* 2H-aluminum phosphide: LDA conventional cell volume 80.36 Å³, number of formula units Z 2
* PtTi3S6Se2 (#156): rev-vdW-DF2 volume of the unit cell 241.4 Å³, number of atoms in the cell 12
* Mg3Nd (Fm-3m): r²SCAN unit cell volume 420.5 Å³, number of atoms in the cell 16
* C49 zirconium disilicide: LAK conventional cell volume (12 atoms) 204.8 Å³